## ZnBaAs (C2/m, monoclinic)
r2SCAN+rVV10 results
5p-projected electron count per Ba site in the occupied bands: 6.0
band center ε_5p − EF of occupied Ba states: -13.93 eV
3d-projected electron count per Zn site in the occupied bands: 10
band center ε_3d − EF of occupied Zn states: -7.68 eV
4s-projected electron count per As site in the occupied bands: 1.8
band center ε_4s − EF of occupied As states: -10.60 eV

## Al₂CS (I-42d, tetragonal), Al-site vacancy, in the growth regime where the defect forms most readily
r2SCAN with HSE06 band edges results
remark: further charges may be stable
formation energy at the VBM for charge state -3: 12.17 eV

## Bi₂TlO₄Br (P4/mmm, tetragonal)
r²SCAN results
formation energy: -1.1 eV atom⁻¹

## NpMnKTe₃ (P2₁/m, monoclinic)
r2SCAN+rVV10 results
crystal binding energy relative to isolated atoms: 3.94 eV atom⁻¹
mass per unit volume: 5.60 g cm⁻³
formation energy per atom including spin-orbit coupling: -1.096 eV atom⁻¹

## SnUIn₂Se₄ (P2/m, monoclinic)
r2SCAN+rVV10 results
energy above the convex hull: 134 meV/atom
crystal binding energy relative to isolated atoms: 3.98 eV atom⁻¹
mass per unit volume: 6.48 g cm⁻³
formation energy per atom including spin-orbit coupling: -0.777 eV atom⁻¹

## UAgRbS₃ (Cmcm, orthorhombic)
r2SCAN+rVV10 results
energy above the convex hull: 0.0 meV/atom
crystal binding energy relative to isolated atoms: 4.61 eV atom⁻¹
mass per unit volume: 5.67 g cm⁻³

## Fe₄ZrMg (F-43m, cubic)
PET-OMat-S (machine-learned potential) results
polycrystalline longitudinal sound velocity: 5.461 km/s
aggregate shear-wave velocity VS: 3.346 km/s
Debye temperature derived from elastic moduli: 460.4 K

## Ga4Al3 (C2/m)
r²SCAN results
maximum ρλ over the transport axes: 8.43 ×10⁻¹⁶ Ω m²

## indium monobismuthide, slab cut parallel to the (010) plane, approximately 8 Å thick, indexed in the ordered unit cell, with Ga on the outermost In sites
HSE results
theoretical energy gap: 0.0 eV

## Zn₄B₆O₁₃ (I-43m, cubic), B-site vacancy
HSE results
remark: further charges may be stable
donor level (+/0) above Ev: 2.10 eV
donor level (+/0) below Ec: 3.38 eV
acceptor level (0/-) below Ec: 2.80 eV

## strontium hexafluorozirconate (Cmme, orthorhombic), interstitial Sr
r2SCAN with HSE06 band edges results
remark: further charges may be stable
double donor level (2+/+) above Ev: 6.90 eV
double donor level (2+/+) below Ec: 1.82 eV
donor level (+/0) above Ev: 7.81 eV
donor level (+/0) below Ec: 0.91 eV

## FeZnGeO₄ (P4₁22, tetragonal)
r2SCAN+U results
electron effective mass: 0.30 m_e

## ScSiTe₃ (P-31m, trigonal)
HSE06+D3(BJ) results
lowest zone-centre optic mode frequency (negative when imaginary): 60.17 1/cm

## scheelite-type hafnium germanate
HSE06+BSE results
binding energy of the first direct exciton: 0.429 eV
photon energy of the first optically allowed exciton resonance: 5.868 eV
n_BSE(589 nm): 2.096

## BaCl₂·H₂O (Pnma, orthorhombic), substitutional N impurity at the O site, in the growth regime where the defect forms most readily
r2SCAN with HSE06 band edges results
formation energy with the Fermi level at midgap: 3.22 eV

## K2MnBr2Cl2 (Immm)
r2SCAN+U+rVV10 results
closest Mn–Cl contact distance: 2.45 Å
closest Mn–Br contact distance: 2.76 Å
closest K–Cl contact distance: 3.01 Å